DFT results

## Sn6AgNi [P-3, trigonal]
PBEsol results
volume of the conventional unit cell (Z = 3): 562.3 Å³